Simulation summary

D019 Co3Mo [P63/mmc], XPS Co 2p signal, reference: CoTe2, in space group 164 | DFT-r2SCAN | BE relative to EF 778.31 eV | core-electron binding energy shift (ΔCEBE) 0.25 eV | initial-state core-level shift 0.63 eV | BE shift due to core-hole screening -0.38 eV
InRbS2 [C2/c] | r2SCAN+rVV10 | minimum indium–sulfur bond distance d_min 2.46 Å | minimum rubidium–sulfur bond distance d_min 3.31 Å